Computed values

crystal & symmetry & functional & result \\
\hline
Ca$_2$Au$_4$Zn$_3$Al & No. 115 & DFT (r2SCAN) & Bader volume averaged over Ca sites 14.6 Å3; Bader volume averaged over Au sites 28.9 Å3; Bader volume averaged over Zn sites 15.4 Å3; Bader volume averaged over Al sites 10.1 Å3 \\
TaW3Mo4 & Pmmm & DFT (r2SCAN) & Bader volume averaged over Ta sites 14.7 Å3; Bader volume averaged over W sites 16.8 Å3; Bader volume averaged over Mo sites 15.7 Å3 \\
double perovskite La$_2$MgIrO$_6$ & - & DFT (r2SCAN) & Bader volume averaged over La sites 17.5 Å3; Bader volume averaged over Mg sites 4.4 Å3; Bader volume averaged over Ir sites 11.8 Å3; Bader volume averaged over O sites 12.2 Å3 \\
Y$_2$Ni$_{15}$Ga$_2$ & No. 166 & DFT (r2SCAN) & Bader volume averaged over Y sites 14.0 Å3; Bader volume averaged over Ni sites 12.4 Å3; Bader volume averaged over Ga sites 12.6 Å3 \\
Ba$_5$Cd$_2$Sb$_5$F & No. 63 & r2SCAN+rVV10 & Bader volume averaged over Ba sites 28.7 Å3; Bader volume averaged over Cd sites 25.8 Å3; Bader volume averaged over Sb sites 45.6 Å3; Bader volume averaged over F sites 17.0 Å3 \\
Cs$_2$HgIn$_2$Br$_6$ & No. 2 & r2SCAN+rVV10 & Bader volume averaged over Cs sites 38.6 Å3; Bader volume averaged over Hg sites 44.0 Å3; Bader volume averaged over In sites 24.0 Å3; Bader volume averaged over Br sites 39.4 Å3 \\
Fe$_3$Zn$_5$ & No. 65 & DFT (r2SCAN) & Bader volume averaged over Fe sites 12.6 Å3; Bader volume averaged over Zn sites 13.0 Å3 \\
C$_{13}$H$_{15}$N$_3$O$_2$ & No. 11 & r2SCAN+rVV10 & Bader volume averaged over C sites 8.5 Å3; Bader volume averaged over H sites 6.6 Å3; Bader volume averaged over O sites 19.7 Å3; Bader volume averaged over N sites 11.1 Å3 \\
C$_6$H$_{10}$N$_3$O$_6$PZn & No. 2 & r2SCAN+rVV10 & Bader volume averaged over Zn sites 10.8 Å3; Bader volume averaged over C sites 8.2 Å3; Bader volume averaged over P sites 2.8 Å3; Bader volume averaged over O sites 16.7 Å3; Bader volume averaged over N sites 13.5 Å3; Bader volume averaged over H sites 4.2 Å3 \\
Ag$_6$Br$_5$F & No. 156 & r2SCAN+rVV10 & Bader volume averaged over Ag sites 21.2 Å3; Bader volume averaged over Br sites 31.6 Å3; Bader volume averaged over F sites 15.9 Å3 \\
Cs$_2$Mn$_3$Te$_4$ & No. 72 & r2SCAN+rVV10 & Bader volume averaged over Cs sites 38.4 Å3; Bader volume averaged over Mn sites 16.3 Å3; Bader volume averaged over Te sites 46.8 Å3 \\
Sr2InOsO6 & P21/c & DFT (r2SCAN) & Bader volume averaged over Sr sites 15.9 Å3; Bader volume averaged over In sites 11.0 Å3; Bader volume averaged over Os sites 10.6 Å3; Bader volume averaged over O sites 13.0 Å3 \\
Sc2Zr3Zn2 & R3m & DFT (r2SCAN) & Bader volume averaged over Sc sites 13.2 Å3; Bader volume averaged over Zr sites 23.0 Å3; Bader volume averaged over Zn sites 24.8 Å3 \\
Sc$_2$B$_3$C & No. 25 & DFT (r2SCAN) & Bader volume averaged over Sc sites 9.3 Å3; Bader volume averaged over B sites 8.5 Å3; Bader volume averaged over C sites 12.6 Å3 \\
C$_{13}$H$_{11}$Cl$_2$NO$_2$S & No. 2 & r2SCAN+rVV10 & Bader volume averaged over C sites 10.4 Å3; Bader volume averaged over H sites 6.1 Å3; Bader volume averaged over O sites 17.6 Å3; Bader volume averaged over N sites 13.2 Å3; Bader volume averaged over S sites 5.8 Å3; Bader volume averaged over Cl sites 29.3 Å3 \\
ZrRuGa5 & P4/mmm & DFT (r2SCAN) & Bader volume averaged over Zr sites 14.9 Å3; Bader volume averaged over Ru sites 18.9 Å3; Bader volume averaged over Ga sites 16.9 Å3 \\
K$_2$PtAs$_2$Se$_6$ & No. 147 & r2SCAN+rVV10 & Bader volume averaged over K sites 21.5 Å3; Bader volume averaged over Pt sites 17.6 Å3; Bader volume averaged over As sites 20.8 Å3; Bader volume averaged over Se sites 31.8 Å3 \\
pentalithium aluminate & No. 61 & DFT (r2SCAN) & Bader volume averaged over Li sites 3.0 Å3; Bader volume averaged over Al sites 3.5 Å3; Bader volume averaged over O sites 18.2 Å3 \\
La$_8$SnBi$_5$ & No. 82 & r2SCAN+rVV10 & Bader volume averaged over La sites 26.7 Å3; Bader volume averaged over Sn sites 43.2 Å3; Bader volume averaged over Bi sites 44.2 Å3 \\
Sr$_2$Zn$_3$In & No. 69 & DFT (r2SCAN) & Bader volume averaged over Sr sites 20.9 Å3; Bader volume averaged over Zn sites 27.1 Å3; Bader volume averaged over In sites 36.4 Å3 \\
HfVSn$_4$ & No. 140 & DFT (r2SCAN) & Bader volume averaged over Hf sites 17.0 Å3; Bader volume averaged over V sites 13.1 Å3; Bader volume averaged over Sn sites 26.4 Å3 \\
Y6NS5 & C2/m & DFT (r2SCAN) & Bader volume averaged over Y sites 15.0 Å3; Bader volume averaged over N sites 18.2 Å3; Bader volume averaged over S sites 26.5 Å3 \\
K$_2$PbGeBr$_6$ & No. 146 & r2SCAN+rVV10 & Bader volume averaged over K sites 22.9 Å3; Bader volume averaged over Pb sites 24.9 Å3; Bader volume averaged over Ge sites 17.5 Å3; Bader volume averaged over Br sites 41.6 Å3 \\
Pt$_6$Cu$_5$Au & No. 71 & DFT (r2SCAN) & Bader volume averaged over Pt sites 16.8 Å3; Bader volume averaged over Cu sites 10.1 Å3; Bader volume averaged over Au sites 16.1 Å3 \\